First-principles data

crystal	symmetry	system	theory	result
NiS2Ti6	#189	-	DFT-r2SCAN	spectral width of the indefinite-permittivity range 0.00 eV; interband ε2 averaged over 800–2500 nm 48
C2MgN4Sn	#166	-	DFT-PBEsol	me* 0.60 m₀
B2CaO8Si2	#2	conduction electrons	HSE06 + SOC	(S²σ/τ)_max at T = 300 K 5.6 ×10¹⁰ W/(m K² s); (S²σ/τ)_max at T = 600 K 19 ×10¹⁰ W/(m K² s); (S²σ/τ)_max at T = 900 K 31 ×10¹⁰ W/(m K² s)
F6IrK3	#14	-	DFT-r2SCAN	me* (DOS) 9.6 m₀; CB effective density of states at 300 K 7.5e+20 cm⁻³; gap to the next-higher conduction band 0.00 eV; mdh* 45 m₀; effective density of states in the valence band at 300 K 7.6e+21 cm⁻³; energy spacing of the two uppermost valence bands 0.00 eV